Computed values

## monoclinic ZrSnS4 (Cm, #8), atomically thin sheet, 4-layer slab
HSE06+D3 results
energy of cleavage: 0.24 J/m²

## (102) tetragonal YNiC surface (P42/mmc, #131), without spin polarization
r²SCAN results
γ_surf: 1.89 J/m²

## Fe6NiPt5 (Immm)
r²SCAN results
volume scaling exponent of the magnetic moment: 0.44
K: 211 GPa

## paracelsian (BaAl2Si2O8)
r2SCAN shifted to the HSE06 gap results
n(0): 1.57
ε_inf: 2.46
refractive index at 589 nm: 1.58
birefringence Δn at long wavelengths: 0.008
Δn at 589 nm: 0.008
V_d: 74
measured: refractive index = 1.5824 (paracelsian, at 589 nm); BaAl2Si2O8 (celsian, C2/c): size of the birefringence = 0.01 (at 589 nm)

## a-Ta0.68Hf0.18Y0.14O2.27
r2SCAN+rVV10 results
remark: a learned potential made the glass
harmonic c_V at 500 K: 0.353 J/(g K)
harmonic c_V at 600 K: 0.366 J/(g K)

## tetragonal SrIn4Ga3 (P4/mmm, #123)
r²SCAN results
theoretical density: 6.28 g/cm³

## La2IrNi (R3m)
vdW-DF2 results
remark: doubtful
mean Fermi speed: 1.985 10⁵ m/s

## monoclinic Y2MgCoO6 (P21/c, #14)
r2SCAN+U results
Weiss temperature θ_W: -4.6 K

## tetragonal ordered Ba0.75Sr0.25Zn (P4/mmm, #123)
r²SCAN results
PDOS(E_F) of barium 5d orbitals per eV per atom of Ba: 0.90
PDOS(E_F) of strontium 4d orbitals per eV per atom of Sr: 0.81
PDOS(E_F) of zinc 3d orbitals per eV per atom of Zn: 0.005

## WSi2(110)/Si(001) contact with B dopant atoms on interfacial Si sites, 1.12×10¹⁴ cm⁻²
r²SCAN results
remark: an idealized interface; this method failed its lab check
E_rel (Si site, WSi2 interior, main interface site = 0): 1.70 eV

## F-43m CdS(110) on F-43m InAs(110)
r2SCAN+rVV10 with HSE06 band edges results
remark: this method missed its lab check
barrier height for electrons going from the substrate to the film: 0.51 eV

## Li5BrCl4 (C2/m)
r²SCAN results
splitting of the top two valence bands: 0.37 eV

## rhombohedral Ba2BiNbO6 (R-3, #148), (0001) in-plane biaxial strain of +1%
MS1 results
V/N: 16.1 Å3/atom

## PbSnS2 (Pmc21)
r2SCAN's bands fitted to HSE06's (with spin-orbit coupling) results
E_CBM − E_VBM of the bands used (HSE06+SOC): 0.81 eV

## trigonal Mg7Ag2In (P3m1, #156)
r²SCAN results
absorption cross section per unit volume of a small sphere in water from 400 to 700 nm: 10 μm²/μm³
absorption cross section per unit volume of a small sphere in water from 700 to 1350 nm: 5.3 μm²/μm³

## cubic Sr3GeN (Pm-3m, #221)
r2SCAN+rVV10 results
shortest Sr–N bond length: 2.56 Å
shortest Sr–Ge bond length: 3.63 Å

## Mg2Ni6N (Fm-3m)
r²SCAN results
average spin moment per Ni atom including induced moments: 0.11 μB

## tetragonal Ti3NbNi12 (P4/mmm, #123)
r²SCAN results
calculated energy band gap: 0.00 eV

## NiCr5S8 (P-1)
r²SCAN results
net spin moment: 1.00 Bohr magnetons per atom

## monoclinic AcTiTaO6 (C2, #5)
HSE06 results
calculated E_g (direct): 5.24 eV
calculated fundamental gap including spin–orbit effects: 5.11 eV
calculated minimum vertical band gap in the presence of SOC: 5.20 eV

## cubic AuGe2 (Pa-3, #205)
r²SCAN results
V/N: 19.8 Å3/atom

## orthorhombic Co2Sn (Pnma, #62)
r²SCAN results
maximum spin moment within an atomic sphere: 1.57 μB
energy difference E_non-AM − E_AM between the most stable non-altermagnetic and altermagnetic orders: -105 meV per magnetic atom

## SrBiAsO6 (P312), -1.2% biaxial strain in the (0001) plane
HSE06 results
softest optical mode frequency at q = 0 (negative if unstable): 117.1 cm^-1

## tetragonal ScIr4Al3 (P4/mmm, #123)
r²SCAN results
Bader partial charge averaged over Sc sites: 1.60 e
Bader partial charge averaged over Ir sites: -2.06 e
Bader partial charge averaged over Al sites: 2.21 e

## C4H9N (P21/c)
CAM-B3LYP results
calculated energy band gap: 8.65 eV

## HfN(100) [Fm-3m]/CuBS2(101) [I-42d]
r2SCAN+rVV10 results
remark: this method failed a lab check: work of separation
interface separation energy: 1.52 J/m²

## monoclinic Ca2SiO4 (C2/c, #15)
r²SCAN results
Bader partial charge averaged over Ca sites: 1.61 e
Bader partial charge averaged over Si sites: 3.30 e
Bader partial charge averaged over O sites: -1.63 e

## Y2SnGe2 (P4/mbm)
r²SCAN results
ρλ along the worst axis: 22.5 ×10⁻¹⁶ Ω m²

## HfNi2Pt (Cmcm)
r²SCAN results
absorption cross section per unit volume of a small sphere in water from 400 to 700 nm: 11 μm²/μm³
absorption cross section per unit volume of a small sphere in water from 700 to 1350 nm: 2.6 μm²/μm³

## Sr2MgSe3 (Immm)
PET-OMat-S (machine-learned potential) results
V/N: 27.9 Å3/atom

## monoclinic Pd3AgSb (P21/m, #11)
r²SCAN results
C11: 134 GPa
C12: 123 GPa
C13: 117 GPa
C22: 217 GPa
C23: 111 GPa
C33: 211 GPa

## TiNiGe half-Heusler, temperature: 300
Boltzmann equation in r2SCAN results
lattice thermal conductivity (κ_xx + κ_yy + κ_zz)/3 at 300 K in r2SCAN: 26.2 W m⁻¹ K⁻¹
smallest principal value of the lattice thermal conductivity tensor at 300 K from the Boltzmann transport equation with r²SCAN: 26.16 W m⁻¹ K⁻¹
κ_L,max/κ_L,min at 300 K (r2SCAN, BTE): 1.00
mean fractional phonon linewidth at T = 300 K from r²SCAN Boltzmann transport calculations: 0.30 %
r2SCAN BTE coherent share of κ_lat at 300 K: 0.32 %